Crystal; Symmetry; Theory; Result
orthorhombic lithium aluminum selenide; Pna2_1, orthorhombic; Boltzmann equation in r2SCAN; "coherence fraction κ_C/(κ_P + κ_C) at 300 K from r2SCAN BTE calculations 1 %; average lattice thermal conductivity at 300 K (r2SCAN) 9.17 W m⁻¹ K⁻¹; lattice thermal conductivity anisotropy ratio κ_max/κ_min at 300 K (BTE, r2SCAN) 1.16; lattice thermal conductivity along the least conductive direction at 300 K (BTE, r2SCAN) 8.55 W m⁻¹ K⁻¹; average relative linewidth ⟨Γ/ω⟩ at 300 K from the r2SCAN phonon Boltzmann equation 1.2 %"
cubic Ba2CePtO6; Fm-3m, cubic; Boltzmann equation in r2SCAN; "coherence fraction κ_C/(κ_P + κ_C) at 300 K from r2SCAN BTE calculations 6 %; average lattice thermal conductivity at 300 K (r2SCAN) 5.74 W m⁻¹ K⁻¹; lattice thermal conductivity anisotropy ratio κ_max/κ_min at 300 K (BTE, r2SCAN) 1.00; lattice thermal conductivity along the least conductive direction at 300 K (BTE, r2SCAN) 5.74 W m⁻¹ K⁻¹"
ZnTa2O6; P42/mnm; Boltzmann equation in r2SCAN; "coherence fraction κ_C/(κ_P + κ_C) at 300 K from r2SCAN BTE calculations 16 %; average lattice thermal conductivity at 300 K (r2SCAN) 4.3 W m⁻¹ K⁻¹; lattice thermal conductivity anisotropy ratio κ_max/κ_min at 300 K (BTE, r2SCAN) 1.16; lattice thermal conductivity along the least conductive direction at 300 K (BTE, r2SCAN) 3.89 W m⁻¹ K⁻¹; average relative linewidth ⟨Γ/ω⟩ at 300 K from the r2SCAN phonon Boltzmann equation 4.2 %"
orthorhombic tantalum(V) nitride; Cmcm, orthorhombic; DFT (r2SCAN); "coherence fraction κ_C/(κ_P + κ_C) at 300 K from r2SCAN BTE calculations 3 %; lattice thermal conductivity anisotropy ratio κ_max/κ_min at 300 K (BTE, r2SCAN) 1.50; lattice thermal conductivity along the least conductive direction at 300 K (BTE, r2SCAN) 10.98 W m⁻¹ K⁻¹; average relative linewidth ⟨Γ/ω⟩ at 300 K from the r2SCAN phonon Boltzmann equation 1.9 %; phonon thermal conductivity κ_ph in the direction where it is highest, from the Boltzmann equation with r2SCAN at 300 K 16.51 W m⁻¹ K⁻¹; phonon mean free path at 50% cumulative lattice thermal conductivity at 300 K (BTE, r2SCAN) 78.5 nm"
monoclinic Na2Ca5I12; C2/m, monoclinic; Boltzmann equation in r2SCAN; "coherence fraction κ_C/(κ_P + κ_C) at 300 K from r2SCAN BTE calculations 15 %; average lattice thermal conductivity at 300 K (r2SCAN) 0.85 W m⁻¹ K⁻¹; lattice thermal conductivity anisotropy ratio κ_max/κ_min at 300 K (BTE, r2SCAN) 6.45; lattice thermal conductivity along the least conductive direction at 300 K (BTE, r2SCAN) 0.21 W m⁻¹ K⁻¹; average relative linewidth ⟨Γ/ω⟩ at 300 K from the r2SCAN phonon Boltzmann equation 4.2 %"